Within HSE, δ-uranium trioxide is found to have a B (HSE06) of 179 GPa, a shear modulus (HSE06) of 73 GPa and a Young's modulus E from the HSE06 hybrid functional of 192 GPa.